Calculated properties

BaHgGeSe4 in Ama2
functional: r2SCAN+rVV10
unit cell volume: 836.9 Å³
number of formula units Z: 4

Al4Zr5 in P6_3/mcm
functional: PET-OMat-S (machine-learned potential)
unit cell volume (Z = 2): 359.5 Å³
volume per atom: 19.97 Å³